DFT results

Compound, Space group, Case, Theory, Remark, Result
LiTlHPO3, C2, holes, HSE06 + SOC, -, thermopower at 600 K for a doping level of 1e+18 cm⁻³ 776 uV/K; thermopower at 600 K for a doping level of 1e+19 cm⁻³ 578 uV/K; thermopower at 600 K for a doping level of 1e+20 cm⁻³ 380 uV/K; thermopower at 600 K for a doping level of 1e+21 cm⁻³ 184 uV/K
MgHf2Ni2, -, "slab model of the (100) surface, slab thickness of about 7 Å, surface indexed in the ordered cell", HISS, -, calculated Eg 0.0 eV
Mg2RuAl, P63/mmc, -, rSCAN, doubtful: it includes the strain energy of another functional's geometry, formation energy from the elements -0.2 eV atom⁻¹
ordered Mg0.8Zn0.2, I4/m, -, r²SCAN, -, average Bader charge of Mg 0.60 e; average Bader charge of Zn -2.42 e
KCuCrSe2S, P21/m, -, r²SCAN, -, number of electrons in occupied 3p states per K atom 6.0; band center ε_3p − EF of occupied K states -13.91 eV; number of electrons in occupied 3d states per Cu atom 9.6; band center ε_3d − EF of occupied Cu states -2.55 eV; number of electrons in occupied 3d states per Cr atom 4.7; band center ε_3d − EF of occupied Cr states -2.08 eV
CdHg3Zn3Te7, R3m, (0001)-plane biaxial strain: +1.2%, r²SCAN, -, cell parameter a 4.556 Å; unit-cell edge length c 76.99 Å; ρ 6.492 g/cc; average distance from each atom to its closest neighbor 2.736 Å; shortest Cd–neighbor distance in the first coordination shell 2.818 Å; d_max from Cd to its first coordination shell 2.824 Å
SrZn2O3, Immm, -, HSE, -, calculated Eg^dir 3.65 eV; calculated band gap including spin-orbit coupling 2.99 eV
Ga4AlN2As3, R3m, "neutral As vacancy (site 2 of 3), 30-atom cell", vdW-DF, -, mean density of states in a window of roughly ±0.4 eV centred on EF 0.162 states/eV per atom
RhRuO4, Cmmm, -, HSE, -, maximum absolute local magnetic moment on Ru (atomic-sphere integration) 0.54 μ_B
Tm4NiTl, F-43m, -, r²SCAN, -, volume per atom 25 Å^3/atom
AgTe2S4, C2/m, -, r2SCAN+rVV10, -, band center ε_3p − EF of occupied S states -3.21 eV
NbO(PO4), P212121, -, r²SCAN, -, net magnetic moment μ 0.0 Bohr magnetons per atom
K3PdH5, P4/mbm, electron carriers, HSE06 + SOC, -, thermopower at 900 K for a doping level of 1e+18 cm⁻³ -744 uV/K; thermopower at 900 K for a doping level of 1e+19 cm⁻³ -546 uV/K; thermopower at 900 K for a doping level of 1e+20 cm⁻³ -351 uV/K; thermopower at 900 K for a doping level of 1e+21 cm⁻³ -169 uV/K
antiperovskite Ca3SbN, -, (210) slab, r²SCAN, -, γ_surf 1.1 J m-2
ZnHg2S2Se, Cmc21, -, r²SCAN, -, average electron effective mass 0.05 mₑ
ordered PbS0.25Se0.5Te0.25, R3m, -, GGA-PBEsol, doubtful: the gap is so narrow that the bands may be inverted, directionally averaged hole effective mass (harmonic mean) 0.103 mₑ